First-principles data

Au$_{2}$NiMg (P4/mmm, #123) / r2SCAN / imaginary part of the interband dielectric function at 0.5 eV: 47 / imaginary part of the interband dielectric function at 0.75 eV: 32 / imaginary part of the interband dielectric function at 1 eV: 41 / imaginary part of the interband dielectric function at 1.25 eV: 40 / imaginary part of the interband dielectric function at 1.5 eV: 27 / imaginary part of the interband dielectric function at 2 eV: 21